Crystal; Space group; Case; Functional; Distance from Cd to its farthest first-shell neighbor [angstrom]; Average strain perpendicular to the loading direction [%]
Cd1 Se3 Te1 Zn3; Pmm2; uniaxial strain ε = -1.2% along [010]; HSE06 hybrid DFT; 2.643; 0.354